Task: estimate the DFT (r2SCAN) result for NaSc3Ti6Ta4NS25 (space group P3) (remark: the magnetic order is undecided).
Answer: magnetic moment 0.93 μB per formula unit

Q: What does hybrid DFT (HSE06) give for CoPd3 (space group I4/mmm)?
A: The magnetic moment per formula unit is 3.10 μB.

Q: What does r2SCAN+rVV10 give for V3AlBi (space group P21/m)?
A: The magnetic moment is 0.00 μB/formula unit.

Task: estimate the r2SCAN+rVV10 result for Rb3Sc8S12 (space group P2/m).
Answer: net moment per formula unit 0.00 μB

Task: estimate the r2SCAN+U result for NiPdUO6 (space group P42nm).
Answer: net moment per formula unit 0.00 μB

Task: estimate the r2SCAN+rVV10 result for CsKSe2 (space group Pmmn).
Answer: total magnetic moment per formula unit 0.00 μB

Task: estimate the DFT (r2SCAN) result for antiperovskite Mn3InN.
Answer: total magnetic moment per formula unit 3.51 μB

Q: What does DFT (r2SCAN) give for La3Hf4N3 (space group P312) (remark: the magnetic order is undecided)?
A: The net moment m per formula unit is 0.17 Bohr magnetons.

Task: estimate the rev-vdW-DF2 result for SrCu4As2 (space group R-3m).
Answer: net moment m per formula unit 0.00 Bohr magnetons

Task: estimate the PBEsol+SOC result for RuPd3Co2Si3 (space group Amm2) (remark: another spin order may be lower).
Answer: magnetic moment 1.88 μB per formula unit

Q: What does DFT (PBEsol) give for MnNi3Al2 (space group P4/mmm) (remark: other calculations of this phase find no net moment)?
A: The magnetic moment per formula unit is 4.23 μB.

Q: What does DFT (PBEsol) give for RhCo (space group P-3m1) (remark: another spin order may be lower)?
A: The magnetic moment per formula unit is 1.85 μB.